Calculated properties

Task: estimate the r²SCAN result for L21 Pd2MnSb.
Answer: log moment slope with log volume 0.25 and hydrostatic bulk modulus 132 GPa

Q: What does r²SCAN give for Ba3Ag (P4/mmm)?
A: The log moment slope with log volume is 1.87 and the hydrostatic bulk modulus is 13.4 GPa.

Q: What does r²SCAN give for Ca5Ge2Bi (I4/mcm)?
A: The log moment slope with log volume is -0.33 and the hydrostatic bulk modulus is 40.3 GPa.

Q: What does r2SCAN+U give for Ca2FeTeO6 (P-1)?
A: The log moment slope with log volume is 0.04 and the hydrostatic bulk modulus is 134 GPa.

Q: What does r²SCAN give for WCrMn2Fe2Al2 (P-4m2)?
A: The log moment slope with log volume is 1.15 and the hydrostatic bulk modulus is 121 GPa.

Task: estimate the r2SCAN+U result for La2NiFeO6 (C2/m).
Answer: log moment slope with log volume 0.09 and hydrostatic bulk modulus 171 GPa

Task: estimate the r²SCAN result for Hf4FeCuP2 (Pm).
Answer: log moment slope with log volume 2.51 and hydrostatic bulk modulus 158 GPa

Task: estimate the r²SCAN result for V4Mn3Ru (Pmmm).
Answer: log moment slope with log volume 2.01 and hydrostatic bulk modulus 113 GPa

Task: estimate the r²SCAN result for Hf6MnSb2 (P-62m).
Answer: log moment slope with log volume 1.97 and hydrostatic bulk modulus 116 GPa

Task: estimate the r²SCAN result for ZrCo4Ni (F-43m).
Answer: log moment slope with log volume 0.88

Q: What does r²SCAN give for Zr2Co3Ga (P6_3/mmc)?
A: The log moment slope with log volume is 1.87 and the hydrostatic bulk modulus is 141 GPa.

Q: What does r²SCAN give for Y3Ru8B6 (Fmmm)?
A: The log moment slope with log volume is 13.5 and the hydrostatic bulk modulus is 206 GPa.

Task: estimate the r2SCAN+rVV10 result for AgMnTe2 (P2_1/m).
Answer: log moment slope with log volume 0.40 and hydrostatic bulk modulus 37.9 GPa

Task: estimate the r²SCAN result for BaMn2N3 (Cmcm).
Answer: log moment slope with log volume 1.28 and hydrostatic bulk modulus 57.4 GPa

Q: What does r²SCAN give for Fe3AlC (R-3m)?
A: The log moment slope with log volume is 1.41.

Q: What does r²SCAN give for B2 ScCo?
A: The log moment slope with log volume is 1.86 and the hydrostatic bulk modulus is 101 GPa.

Q: What does r²SCAN give for Eu2Ni12P7 (P-6)?
A: The log moment slope with log volume is 0.01 and the hydrostatic bulk modulus is 166 GPa.

Q: What does r²SCAN give for ScZr3Zn8 (R3m)?
A: The log moment slope with log volume is 0.37 and the hydrostatic bulk modulus is 107 GPa.

Task: estimate the r2SCAN+rVV10 result for CoCrTe4 (P2/m).
Answer: log moment slope with log volume 0.43 and hydrostatic bulk modulus 43.0 GPa

Task: estimate the r²SCAN result for Gd5In3 (I4/mcm).
Answer: log moment slope with log volume 0.04 and hydrostatic bulk modulus 51.8 GPa

Q: What does r²SCAN give for Ag2Mn2AlS6 (C2/m)?
A: The log moment slope with log volume is 0.25 and the hydrostatic bulk modulus is 52.3 GPa.

Q: What does r²SCAN give for CeIr2Sn2 (P4/nmm)?
A: The log moment slope with log volume is 0.69 and the hydrostatic bulk modulus is 135 GPa.

Task: estimate the r²SCAN result for VFePd2 (P4/mmm).
Answer: log moment slope with log volume 0.77 and hydrostatic bulk modulus 172 GPa

Task: estimate the r²SCAN result for V12Al3Sn (Pmmm).
Answer: log moment slope with log volume 8.43

Q: What does r²SCAN give for Cu3Au-type MnPt3?
A: The log moment slope with log volume is 0.42 and the hydrostatic bulk modulus is 227 GPa.

Q: What does r²SCAN give for La6Sn2Si (Amm2)?
A: The log moment slope with log volume is 3.04 and the hydrostatic bulk modulus is 48.7 GPa.

Task: estimate the r²SCAN result for ZrNi4In (F-43m).
Answer: log moment slope with log volume 9.32 and hydrostatic bulk modulus 179 GPa

Q: What does r²SCAN give for Ta2Ni9Cu (P4/mmm)?
A: The log moment slope with log volume is 1.91 and the hydrostatic bulk modulus is 228 GPa.

Q: What does r²SCAN give for Y7Pt3 (P6_3mc)?
A: The log moment slope with log volume is 0.06 and the hydrostatic bulk modulus is 62.2 GPa.

Q: What does r²SCAN give for GdCuW2O8 (P-1)?
A: The log moment slope with log volume is 0.01 and the hydrostatic bulk modulus is 117 GPa.

Task: estimate the r²SCAN result for VMoPd4 (Pmmm).
Answer: log moment slope with log volume 2.94 and hydrostatic bulk modulus 207 GPa

Q: What does r²SCAN give for NiIrGa (C2/m)?
A: The log moment slope with log volume is 1.83 and the hydrostatic bulk modulus is 227 GPa.